compound & symmetry & theory & remark & formation energy per atom [eV per atom] \\
\hline
Ni34PdPt4AuSnGe38B & Cm & DFT-r2SCAN & - & -0.25 \\
CeSbBr$_6$ & C2/m & r2SCAN+rVV10 & - & -1.34 \\
Ta$_2$Pt intermetallic & I4/mmm & revTPSS & doubtful: it includes the strain energy of another functional's geometry & -0.42 \\
C8H4ClNO2 & Pna21 & r2SCAN+rVV10 & - & -0.23 \\